Simulation summary

tetragonal LaPd4Au2 [I4/mmm] by r2SCAN meta-GGA → unit cell volume (Z = 2) 255.6 Å³
orthorhombic MgCdO2 [Pmmn] by optB88-vdW → unit cell volume (8 atoms) 92.89 Å³, volume per atom 11.61 Å³
hexagonal MoIr3 [P6_3/mmc] by r²SCAN+rVV10 → unit cell volume (Z = 2) 114.1 Å³, volume per atom 14.27 Å³
monoclinic Bi2Ti5Sn17O48 [C2/m] by r²SCANh → unit cell volume (144 atoms) 1708 Å³
Al4NPAs2 [P-42m] by PET-OMat-S (machine-learned potential) → unit cell volume 150.8 Å³, number of atoms in the cell 8
Mg2Rh2Si [P4/mbm] by r2SCAN meta-GGA → unit cell volume (10 atoms) 159.2 Å³
Zn2SnGeO6 [C2/m] by r2SCAN meta-GGA → unit cell volume 228.3 Å³, number of formula units Z 2, volume per atom 11.42 Å³
triclinic KI3Br3 [P1] by r²SCAN+rVV10 → unit cell volume (14 atoms) 531.0 Å³
triclinic CsPb2CrBr8 [P-1] by r²SCAN+U+rVV10 → unit cell volume (12 atoms) 395.8 Å³
triclinic Co4Pt6Ni2CuAu3 [P1] by DFT (PBEsol) → unit cell volume 218.2 Å³, number of atoms in the cell 16
orthorhombic Au4Hg3 [Immm] by DFT (PBEsol) → unit cell volume (Z = 2) 259.5 Å³
monoclinic Li5InO4 [C2/m] by HSE06 hybrid DFT → unit cell volume (Z = 2) 211.5 Å³, volume per atom 10.58 Å³
monoclinic Pb3Zn3Te5Se [Cm] by DFT-LDA → unit cell volume 748.0 Å³, number of atoms in the cell 24, volume per atom 31.16 Å³
hexagonal Nb2RhAl3 [P6_3/mmc] by DFT (PBEsol) → unit cell volume 182.4 Å³, number of formula units Z 2
CsAuS2 [P4/mbm] by HSE06 hybrid DFT → unit cell volume 240.3 Å³, number of atoms in the cell 8
Ca4As2ClI [R-3m] by DFT (PBEsol) → unit cell volume (hexagonal axes, 24 atoms) 667.6 Å³, volume per atom 27.82 Å³
tetragonal AgCuZnSnTe4 [I-4] by r2SCAN meta-GGA → unit cell volume (16 atoms) 486.4 Å³
KErH2 [P-3m1] by MACE-MPA-0 (machine-learned potential) → unit cell volume (4 atoms) 86.26 Å³, volume per atom 21.57 Å³
monoclinic K3AlO3 [C2/m] by r2SCAN meta-GGA → unit cell volume 480.2 Å³, number of formula units Z 4
trigonal AuPd [P3m1] by DFT-LDA → unit cell volume 61.82 Å³, number of atoms in the cell 4, volume per atom 15.46 Å³
Mg2Sc3AlO8 [R-3m] by SevenNet-l3i5 (machine-learned potential) → unit cell volume (hexagonal axes, Z = 3) 488.6 Å³
triclinic TaNbAsP3 [P1] by HISS → unit cell volume 96.87 Å³, number of atoms in the cell 6
Sc2GaN3 [Pmn21] by r2SCAN meta-GGA → unit cell volume 550.6 Å³, number of formula units Z 8
orthorhombic Cs2AgVS4 [Fddd] by DFT-LDA → unit cell volume (64 atoms) 1789 Å³
tetragonal MgZrZn [P4/nmm] by r2SCAN meta-GGA → unit cell volume 117.0 Å³, number of atoms in the cell 6
tetragonal KCsAl2Si2 [P4mm] by DFT (PBEsol) → unit cell volume 162.3 Å³, number of formula units Z 1
NbMoNi6 [P-6m2] by r2SCAN meta-GGA → unit cell volume 94.32 Å³, number of atoms in the cell 8, volume per atom 11.79 Å³
PtPd2Mg [P4/mmm] by PET-MAD-S 1.6 (machine-learned potential) → unit cell volume (4 atoms) 60.70 Å³
Ta2As3P [P1] by MACE-MPA-0 (machine-learned potential) → unit cell volume (6 atoms) 105.3 Å³
rutile (TiO2) by PBE+D3(BJ)-ATM → unit cell volume 62.90 Å³, number of atoms in the cell 6, volume per atom 10.48 Å³
monoclinic Ba8PN2 [C2/m] by r²SCAN+rVV10 → unit cell volume (Z = 2) 1148 Å³
tetragonal Tl2ZnSnTe4 [I-42m] by r²SCAN+rVV10 → unit cell volume (16 atoms) 504.8 Å³